Computed values

La2MgNiO6 (R-3), La vacancy by r²SCAN with HSE06 band edges (remark: further charges may be stable) => no. of unpaired electrons for defect charge -1 2, no. of unpaired electrons for defect charge -2 1, no. of unpaired electrons for defect charge -3 0.00
bixbyite dysprosium(III) oxide, interstitial carbon atom by r²SCAN with HSE06 band edges => no. of unpaired electrons for defect charge +4 0.00, no. of unpaired electrons for defect charge +3 1, no. of unpaired electrons for defect charge +2 0.00, no. of unpaired electrons for defect charge +1 1, no. of unpaired electrons for defect charge 0 2, no. of unpaired electrons for defect charge -1 1